[HSE06 + SOC] HgCdTe2 (space group R3m), conduction electrons: Seebeck coefficient S at T = 300 K and doping concentration 1e+18 cm⁻³ = -111 uV/K, Seebeck coefficient S at T = 300 K and doping concentration 1e+19 cm⁻³ = -39 uV/K